Simulation summary

1. As6Ni17O32 (No. 10): r²SCAN+U E_hull 0.0 meV per atom, theoretical density 5.76 g/cm³
2. C2NdNi (No. 38): DFT-r2SCAN first-neighbor distance r(C–C) 1.36 Å, shortest Ni–C distance 1.96 Å, shortest Nd–C distance 2.75 Å
3. HfN2Ti2 (No. 166), double counting: following, bands: r2scan, kelvin: 600, wavelength: 633: r²SCAN+DMFT at 600 K with no U on the anions, paramagnetic, from the conductivity under 0.5 eV plasma energy ħω_p from σ1(ω) below 0.5 eV in dynamical mean-field theory 3.81 eV
4. Cu2Pd7 (No. 162): DFT-r2SCAN shortest Pd–Cu distance 2.67 Å, first-neighbor distance r(Pd–Pd) 2.68 Å
5. Cd2TeSe (P-4m2), (100) surface, ending in half a plane of CdTe over CdSe, from the bulk band edges: r²SCAN+rVV10 surface electron affinity (EA) 4.87 eV
6. La2Rh2Zn15 (R-3m): DFT-r2SCAN free-carrier plasma frequency 3.37 eV, root mean square (RMS) electron velocity on the Fermi surface 4.43 ×10⁵ m/s, electrical resistivity times electron MFP 20.8 ×10⁻¹⁶ Ω m², lowest plasma frequency ωp 2.94 eV, Drude plasma energy (maximum over directions) 4.11 eV, electrical resistivity times electron mean free path (ρ·λ) for transport along the best axis 15.4 ×10⁻¹⁶ Ω m²
7. GePaSe3 (No. 26): DFT-HSE06 calculated band gap Eg 0.56 eV
8. MgS (F-43m), electrons: HSE06+SOC (S²σ/τ)_max at room temperature subject to abs(S) ≥ 100 μV/K 2.1 ×10¹⁰ W/(m K² s), (S²σ/τ)_max at T = 600 K subject to abs(S) ≥ 100 μV/K 9.8 ×10¹⁰ W/(m K² s), (S²σ/τ)_max at T = 900 K subject to abs(S) ≥ 100 μV/K 42 ×10¹⁰ W/(m K² s)
9. brannerite-type ZnV2O6 (C2/m): DFT-r2SCAN phonon free energy Fph(50 K) 74 meV per atom, phonon free energy Fph(100 K) 72 meV per atom, phonon free energy Fph(200 K) 63 meV per atom, phonon free energy Fph(298 K) 47 meV per atom, phonon free energy Fph(600 K) -37 meV per atom, phonon free energy Fph(1000 K) -202 meV per atom
10. δ-NbNi3, [010] axis strained uniaxially by +2%: PET-OMAD-S (machine-learned potential) (remark: without LO-TO splitting) top zone-centre optical mode 268 cm⁻¹
11. Hf(0001)/CaCO3(10−14): r²SCAN+rVV10 with HSE06 band edges electron Schottky barrier 2.69 eV
12. GaP(110)/Ga2Se3(010) interface: r²SCAN+rVV10 work of separation W_sep 1.38 J/m^2, shortest distance across the interface 2.32 Å, interface dipole barrier 0.527 eV
13. Ba19In9N9 (100) (No. 12), outermost layer Ba, subsurface In: r²SCAN+rVV10 work function Φ 2.92 eV
14. Sb in place of As at the interface of Al(001) on GaAs(001), ending in As, 1.56×10¹⁴ per cm²: DFT-HSE06 (remark: an idealized interface; the same calculation in r2SCAN failed its lab check on Si and Ge) barrier height for electrons (ΦB,n) 0.69 eV, p-type Schottky barrier height 0.66 eV
15. delta-AuSn, -2.4% isotropic strain within the (0001) plane: DFT-HSE06 (remark: doubtful) strain-induced change in total energy 13.54 meV per atom
16. EuFe2Si2 (No. 139): DFT-r2SCAN Si 3p electron count per atom (filled states) 3.0, occupied Si 3p band centre relative to EF -3.15 eV
17. Br6IrMn (No. 12): r²SCAN+rVV10 phonon mean free path at 50% cumulative lattice thermal conductivity at room temperature (BTE, r2SCAN) 30.6 nm, r2SCAN BTE 4ph share of heat-carrying phonon scattering at room temperature 18.0 %
18. AlCu2Ti (No. 129), using the TiNiCu2 cell parameters: DFT-r2SCAN calculated band gap Eg 0.00 eV
19. CaGaIr2P (No. 129): DFT-r2SCAN ρλ figure of merit along the worst transport axis 18.3 ×10⁻¹⁶ Ω m²
20. VCrIr3Mn3 (P-6m2), -1% uniaxial strain along [11-20]: HISS calculated band gap Eg 0.00 eV
21. Se5SrY4 (No. 166): r²SCAN+rVV10 elastic modulus c11 122 GPa, elastic modulus c12 45.2 GPa, elastic modulus c13 59.2 GPa, elastic modulus c33 113 GPa, elastic modulus c44 62.7 GPa, elastic modulus c14 31.6 GPa
22. AgRuO3 (R-3): DFT-r2SCAN principal component of the electric field gradient at the oxygen site -5.08 ×10²¹ V/m², EFG asymmetry parameter η at the O site 0.17, magnitude of the O quadrupole coupling constant 3.15 MHz, maximum oxygen nuclear quadrupole resonance (NQR) frequency 0.938 MHz
23. K3TlCe2Se6 (C2/m): r²SCAN+rVV10 principal component of the electric field gradient at the thallium site 4.67 ×10²¹ V/m², EFG asymmetry parameter η at the Tl site 0.27
24. AgGaMgTe3 (No. 8): r²SCAN+rVV10 electron effective mass along b 0.13 m_0, electron effective mass in a direction tilted 5 degrees from the perpendicular to the ab plane 0.28 m_0, electron effective mass along a direction 5° from [100] 0.38 m_0
25. As3LaZn3 (No. 40): DFT-r2SCAN energy separation between the two highest valence bands 0.00 eV
26. O8S2Zr (No. 62), T/K = 300: DFT-r2SCAN median speed of heat-carrying phonons 2.1 km s⁻¹
27. Sc2PdZn (P4/mmm): DFT-r2SCAN energy width ΔE of the hyperbolic window 0.00 eV, avg. Im ε_inter for λ from 800 to 2500 nm 20
28. ordered Nb0.75Ta0.25Mo (No. 123): PET-MAD-S 1.6 (machine-learned potential) lowest optical phonon frequency at Γ (imaginary shown as negative) 56.19 cm⁻¹
29. CuMg4Rh (100) (No. 97), outermost layer half a plane of RhCu, subsurface 2 Mg: DFT-r2SCAN work function Φ 3.85 eV
30. Y3IrAu2In3 (P-62m): DFT-r2SCAN In 5s electron count per atom (filled states) 1.2, occupied In 5s band centre relative to EF -5.91 eV, In 5p electron count per atom (filled states) 2.3, occupied In 5p band centre relative to EF -2.65 eV
31. AsCsO4Pb (No. 11): DFT-r2SCAN E_hull 18 meV per atom, atomisation energy per atom 4.16 eV atom⁻¹, theoretical density 5.37 g/cm³, formation enthalpy with spin-orbit coupling -1.585 eV atom⁻¹
32. C20H12FeN8Pt (No. 2): r²SCAN+rVV10 elastic modulus c11 80.6 GPa, elastic modulus c12 62.2 GPa, elastic modulus c13 2.5 GPa, elastic modulus c22 76.2 GPa, elastic modulus c23 2.0 GPa, elastic modulus c33 40.6 GPa